Computed values

We ran PET-OMAD-S (machine-learned potential) on ScLuS₃ [Pnma] and found that its incompressibility is 69 GPa.
We ran r2SCAN+rVV10 on a random alloy of HfS1.487O0.513 [P-3m1] and found that its energy of mixing is 20.5 meV per atom, its regular solution parameter Ω is 0.161 eV per shared site, its crystallographic density D_x is 6.12 g/cm3 and its relative volume deviation from Vegard's law is 6.5 %.
When PdSiSe₃ [C2/m] is calculated with r2SCAN+rVV10, the ΔE_hull is 0.0 meV per atom, the cohesive energy is 3.93 eV atom⁻¹ and the crystallographic density D_x is 5.17 g/cm3.
When the Pb(111)/N-ended TaN(112̄1) (ε-TaN structure) interface is calculated with r2SCAN+rVV10, the W_sep is 1.14 J m-2, the adhesion work (no more than twice the surface energy of the metal) is 0.93 J m-2, the θ_c is 0 degrees and the interfacial spacing d is 2.06 Å.